formula, space group, method, result
AgMn5Cl12, C2/m, r2SCAN+U+rVV10, m*e (∥ layers) 9.4 m0; electron DOS effective mass 8.7 m0; NC (300 K) 6.4e+20 cm^-3; splitting between the lowest CB and the next like-spin CB 3.77 eV; valence-band hole effective mass 8.2 m0; hole effective mass parallel to the layers 5.7 m0
Sn4Se3S, Pm, r2SCAN+rVV10, m*e (∥ layers) 0.19 m0; electron DOS effective mass 0.46 m0; NC (300 K) 7.7e+18 cm^-3; E_CB2 − E_CB1 0.64 eV; valence-band hole effective mass 0.46 m0; hole effective mass parallel to the layers 0.33 m0
MnAuCl4, C2/c, r2SCAN+U+rVV10, m*e (∥ layers) 5.8 m0; electron DOS effective mass 8.3 m0; NC (300 K) 6e+20 cm^-3; splitting between the lowest CB and the next like-spin CB 0.00 eV; valence-band hole effective mass 5.6 m0; hole effective mass parallel to the layers 3.8 m0
ordered CaI₁.₅Cl₀.₅, No. 12, r2SCAN+rVV10, m*e (∥ layers) 0.67 m0; electron DOS effective mass 1.2 m0; NC (300 K) 3.3e+19 cm^-3; E_CB2 − E_CB1 0.18 eV; valence-band hole effective mass 2.3 m0; hole effective mass parallel to the layers 2.5 m0